At the r2SCAN+rVV10 level, Sc₅SiTe₅ [C2/m] shows a mean Bader atomic volume of scandium of 11.9 Å^3, a mean Bader atomic volume of silicon of 33.1 Å^3 and a mean Bader atomic volume of tellurium of 39.0 Å^3.
At the r2SCAN+rVV10 level, C18H12O14Yb2 [P-1] shows a mean Bader atomic volume of ytterbium of 11.8 Å^3, a mean Bader atomic volume of hydrogen of 4.6 Å^3, a mean Bader atomic volume of carbon of 9.2 Å^3 and a mean Bader atomic volume of oxygen of 15.5 Å^3.
At the DFT (r2SCAN) level, Fe₄Mn₃ [I4/mmm] shows a mean Bader atomic volume of manganese of 12.5 Å^3 and a mean Bader atomic volume of iron of 12.7 Å^3.
According to r2SCAN+rVV10, Cs3Ce2PaSe6 [C2/m] has a mean Bader atomic volume of cesium of 38.3 Å^3, a mean Bader atomic volume of cerium of 22.3 Å^3, a mean Bader atomic volume of protactinium of 22.6 Å^3 and a mean Bader atomic volume of selenium of 38.3 Å^3.
According to DFT (r2SCAN), Ta3NbS6 [P6322] has a mean Bader atomic volume of tantalum of 13.3 Å^3, a mean Bader atomic volume of niobium of 14.5 Å^3 and a mean Bader atomic volume of sulfur of 21.6 Å^3.
At the DFT (r2SCAN) level, Ga₈Rh₂Co₃ [Cmmm] shows a mean Bader atomic volume of cobalt of 12.9 Å^3, a mean Bader atomic volume of rhodium of 19.4 Å^3 and a mean Bader atomic volume of gallium of 13.9 Å^3.
According to DFT (r2SCAN), Ga₄Zn₂La₃ [C2/m] has a mean Bader atomic volume of lanthanum of 24.1 Å^3, a mean Bader atomic volume of zinc of 20.8 Å^3 and a mean Bader atomic volume of gallium of 25.1 Å^3.
At the DFT (r2SCAN) level, Ru₂VHf [Fm-3m] shows a mean Bader atomic volume of hafnium of 12.1 Å^3, a mean Bader atomic volume of vanadium of 10.3 Å^3 and a mean Bader atomic volume of ruthenium of 19.2 Å^3.
According to DFT (r2SCAN), Sn₃Pd₄ScBa₂ [P-4m2] has a mean Bader atomic volume of barium of 26.4 Å^3, a mean Bader atomic volume of scandium of 13.8 Å^3, a mean Bader atomic volume of palladium of 25.4 Å^3 and a mean Bader atomic volume of tin of 25.1 Å^3.
At the DFT (r2SCAN) level, BiPO₄ (bismuth phosphate) [I4₁/amd] shows a mean Bader atomic volume of bismuth of 16.1 Å^3, a mean Bader atomic volume of phosphorus of 2.8 Å^3 and a mean Bader atomic volume of oxygen of 14.9 Å^3.
According to DFT (r2SCAN), CaBi2O4 [Fdd2] has a mean Bader atomic volume of calcium of 11.9 Å^3, a mean Bader atomic volume of bismuth of 19.6 Å^3 and a mean Bader atomic volume of oxygen of 16.2 Å^3.
According to DFT (r2SCAN), Al₈Zn₃Mg₃ [Immm] has a mean Bader atomic volume of magnesium of 6.8 Å^3, a mean Bader atomic volume of zinc of 20.0 Å^3 and a mean Bader atomic volume of aluminum of 20.8 Å^3.
According to r2SCAN+rVV10, K2MgSnBr6 [P21/c] has a mean Bader atomic volume of potassium of 21.6 Å^3, a mean Bader atomic volume of magnesium of 6.0 Å^3, a mean Bader atomic volume of tin of 23.1 Å^3 and a mean Bader atomic volume of bromine of 39.7 Å^3.
According to DFT (r2SCAN), Ga2Al2Sb2O9 [Pbam] has a mean Bader atomic volume of gallium of 8.5 Å^3, a mean Bader atomic volume of aluminum of 3.2 Å^3, a mean Bader atomic volume of antimony of 19.0 Å^3 and a mean Bader atomic volume of oxygen of 13.4 Å^3.
According to r2SCAN+rVV10, CsAcSnS4 [P21/m] has a mean Bader atomic volume of cesium of 38.9 Å^3, a mean Bader atomic volume of actinium of 24.9 Å^3, a mean Bader atomic volume of tin of 17.4 Å^3 and a mean Bader atomic volume of sulfur of 34.4 Å^3.
At the DFT (r2SCAN) level, Co₂₁MnMoB₆ [F-43m] shows a mean Bader atomic volume of molybdenum of 13.1 Å^3, a mean Bader atomic volume of manganese of 10.6 Å^3, a mean Bader atomic volume of cobalt of 10.2 Å^3 and a mean Bader atomic volume of boron of 7.4 Å^3.
According to DFT (r2SCAN), Mn₃NiNa₃S₈ [R-3m] has a mean Bader atomic volume of sodium of 9.2 Å^3, a mean Bader atomic volume of nickel of 9.8 Å^3, a mean Bader atomic volume of manganese of 9.6 Å^3 and a mean Bader atomic volume of sulfur of 26.7 Å^3.
At the DFT (r2SCAN) level, Sn₂Ni₃Se₂ [R-3m] shows a mean Bader atomic volume of nickel of 12.6 Å^3, a mean Bader atomic volume of tin of 20.5 Å^3 and a mean Bader atomic volume of selenium of 21.4 Å^3.
At the DFT (r2SCAN) level, PdBiSbO₆ [P312] shows a mean Bader atomic volume of bismuth of 17.8 Å^3, a mean Bader atomic volume of palladium of 10.9 Å^3, a mean Bader atomic volume of antimony of 9.1 Å^3 and a mean Bader atomic volume of oxygen of 13.5 Å^3.
At the DFT (r2SCAN) level, PtPd₃Si₂ [Pmc2₁] shows a mean Bader atomic volume of palladium of 15.7 Å^3, a mean Bader atomic volume of platinum of 18.6 Å^3 and a mean Bader atomic volume of silicon of 10.0 Å^3.
According to DFT (r2SCAN), TaNd₃O₇ [C222₁] has a mean Bader atomic volume of neodymium of 16.6 Å^3, a mean Bader atomic volume of tantalum of 9.1 Å^3 and a mean Bader atomic volume of oxygen of 14.7 Å^3.
At the DFT (r2SCAN) level, Ce2Mn2C3 [C2/m] shows a mean Bader atomic volume of cerium of 19.0 Å^3, a mean Bader atomic volume of manganese of 10.6 Å^3 and a mean Bader atomic volume of carbon of 12.5 Å^3.
According to DFT (r2SCAN), PbLi₂GeSe₄ [Cm] has a mean Bader atomic volume of lithium of 4.0 Å^3, a mean Bader atomic volume of lead of 27.2 Å^3, a mean Bader atomic volume of germanium of 14.9 Å^3 and a mean Bader atomic volume of selenium of 36.2 Å^3.
According to DFT (r2SCAN), CaIr4Si3 [P4/mmm] has a mean Bader atomic volume of calcium of 12.2 Å^3, a mean Bader atomic volume of iridium of 21.1 Å^3 and a mean Bader atomic volume of silicon of 10.2 Å^3.
According to DFT (r2SCAN), Ga₄Rh₅La₂ [Fmmm] has a mean Bader atomic volume of lanthanum of 21.9 Å^3, a mean Bader atomic volume of rhodium of 20.4 Å^3 and a mean Bader atomic volume of gallium of 14.7 Å^3.
According to DFT (r2SCAN), Pt₂RhCa₂ [Immm] has a mean Bader atomic volume of calcium of 13.5 Å^3, a mean Bader atomic volume of rhodium of 24.6 Å^3 and a mean Bader atomic volume of platinum of 25.9 Å^3.
At the DFT (r2SCAN) level, Al₂CuRh₂NiTi₂ [P-4m2] shows a mean Bader atomic volume of titanium of 9.4 Å^3, a mean Bader atomic volume of nickel of 15.3 Å^3, a mean Bader atomic volume of rhodium of 22.9 Å^3, a mean Bader atomic volume of copper of 15.0 Å^3 and a mean Bader atomic volume of aluminum of 7.1 Å^3.
At the DFT (r2SCAN) level, Mg17RhAl11 [Cm] shows a mean Bader atomic volume of magnesium of 7.9 Å^3, a mean Bader atomic volume of rhodium of 47.3 Å^3 and a mean Bader atomic volume of aluminum of 34.3 Å^3.
At the DFT (r2SCAN) level, ZnCu₂Mg [P4/mmm] shows a mean Bader atomic volume of magnesium of 5.8 Å^3, a mean Bader atomic volume of copper of 18.1 Å^3 and a mean Bader atomic volume of zinc of 13.1 Å^3.
According to DFT (r2SCAN), Rh₆SrP₄ [P-6m2] has a mean Bader atomic volume of strontium of 15.0 Å^3, a mean Bader atomic volume of rhodium of 14.8 Å^3 and a mean Bader atomic volume of phosphorus of 13.7 Å^3.
According to DFT (r2SCAN), Sc4Sb3 [I-43d] has a mean Bader atomic volume of scandium of 13.1 Å^3 and a mean Bader atomic volume of antimony of 37.7 Å^3.
According to r2SCAN+rVV10, C₂₂H₂₉BO₄ [P1] has a mean Bader atomic volume of carbon of 9.5 Å^3, a mean Bader atomic volume of hydrogen of 6.8 Å^3, a mean Bader atomic volume of boron of 2.0 Å^3 and a mean Bader atomic volume of oxygen of 15.5 Å^3.